First-principles data

At the r2SCAN+U level, Ni2K3Cl7 (space group I4/mmm) shows a nearest-neighbour Ni–Cl distance of 2.38 Å and a nearest-neighbour K–Cl distance of 3.13 Å.

According to HSE06 hybrid DFT, Np2AsN2 (space group P-3m1) has a computed energy gap for one spin direction of 1.53 eV.

At the r2SCAN meta-GGA level, ZnPd3Ti (space group C2/m) shows an average Bader volume of Ti of 9.9 Å3, an average Bader volume of Pd of 17.2 Å3 and an average Bader volume of Zn of 11.7 Å3.

According to WC, V2TiBaO8 (space group P-3m1) has an isotropic shear modulus μ (Hill approximation) of 32.00 GPa, a Young's modulus (Voigt–Reuss–Hill average) of 85.22 GPa, an elastic constant C11 of 152.0 GPa, an elastic constant C12 of 85.11 GPa and an elastic constant C13 of 47.16 GPa.

According to r2SCAN meta-GGA, layered perovskite Nb2Sr2O7 (space group Cmc21) has a C11 of 305 GPa, a C12 of 59.7 GPa, a C13 of 122 GPa, a C22 of 130 GPa, a C23 of 49.8 GPa and a C33 of 190 GPa.

According to HSE06 hybrid DFT, Mn2Ca2O5 (space group Cm) has a highest Mn on-site moment magnitude within atom-centered spheres of 3.91 Bohr magnetons.

According to r2SCAN+U, Ni4MgNa4O10 (space group P1) has a Ni 3d electron count per atom (filled states) of 8.0, a VBM-referenced center of mass of the occupied Ni 3d partial DOS of -3.91 eV, an O 2p electron count per atom (filled states) of 5.1 and a VBM-referenced center of mass of the occupied O 2p partial DOS of -3.21 eV.

At the r2SCAN+U level, Ni2RbF6 (space group Fd-3m) shows a real part of the dielectric function at 633 nm of 1.2 and an ε_2 at 633 nm of 0.33.

According to r2SCAN meta-GGA, CaRhPN (space group P4/nmm) has a bulk modulus of 144 GPa.

According to r2SCAN+rVV10, SnS2 (space group R-3m) has a bulk modulus of 36 GPa. When SnS2 (P-3m1) is measured, the bulk modulus is 27.9 GPa.

At the r2SCAN meta-GGA level, AgZn8Ga2 (space group C2/m) shows a ρλ along the worst axis of 20.9 ×10⁻¹⁶ Ω m².

According to r2SCAN shifted to the HSE06 gap, Sn4GeS5 (space group I4) has a computed absorption onset relative to the band gap of 0.03 eV, an E_onset (direct absorption, α = 10/μm) of 1.05 eV, a linear absorption coefficient (direct transitions, 589 nm) of 46 per μm and an ideal solar cell efficiency for a 0.5 μm thick absorber with direct absorption only of 23.0 %.

At the HSE06 hybrid DFT level, nickel incorporated on the calcium sublattice in Ca2SrTe3 (space group Immm) shows a (0/-1) CTL above the VBM of 1.00 eV and a (0/-1) CTL below the CBM of 1.32 eV.

According to r2SCAN meta-GGA, Li4O3H3Cl (space group P21/m) has a K/μ of 2.04, a v_l of 5.03 km/s, a speed of sound (transverse waves) of 2.74 km/s, an average elastic wave velocity v_m of 3.06 km/s, a θ_D of 409 K and a minimum lattice thermal conductivity κ_min of 1.2 W/(m K).

According to r2SCAN+U+rVV10, KHgCrCl6 (space group P-31c) has an absolute local spin moment on Cr including SOC of 2.74 Bohr magnetons.

According to HSE06 hybrid DFT, Pt3CuNa4O8 (space group C2/m) has a computed band gap including spin-orbit coupling of 2.59 eV.

At the PBEsol+D3(BJ) level, ZnHg2MgS4 (space group R3m) shows a direction-averaged hole mass m_h (harmonic mean) of 0.245 m0.

According to r2SCAN meta-GGA, Ni8Co (space group I4/mmm) has an electronic DOS at the Fermi energy of 0.82 per eV per atom.

At the DD-RSH-CAM level, magnesium incorporated on the yttrium sublattice in Al3YN4 (space group Cm) shows a (+1/0) CTL above the VBM of 1.06 eV, a (+1/0) CTL below the CBM of 3.23 eV, a (0/-1) CTL above the VBM of 1.49 eV and a (0/-1) CTL below the CBM of 2.80 eV.

At the r2SCAN+rVV10 level, BiAg3Te3 (space group R-3) shows an Ag-projected mean phonon frequency of 73 cm^-1, a Bi-projected mean phonon frequency of 64 cm^-1 and a Te-projected mean phonon frequency of 95 cm^-1.

At the B1WC level, Al5InAsSb5 (space group P3m1) (at p = 3 GPa) shows a computed E_g of 1.50 eV.

According to r2SCAN+rVV10, BiMnRb (space group P4/nmm) has an E above hull of 0.0 meV/atom, a cohesive energy of 2.66 eV per atom, a crystallographic density D_x of 5.88 g/cm3 and a formation energy with SOC of -0.356 eV per atom.

According to r2SCAN+rVV10, YPSe3S (space group P-1) (at 300 K) has a 100 × F_cubic/F_harmonic at classical thermal displacements of 18, a Γ_4ph as a percentage of Γ_total for heat-carrying phonons of 10 and a percentage of lattice thermal conductivity from wave-like tunnelling of 13.

At the SevenNet-l3i5 (machine-learned potential) level, BaSr3Au4Sn4 (space group C2/m) shows a formation energy of -0.72 eV per atom.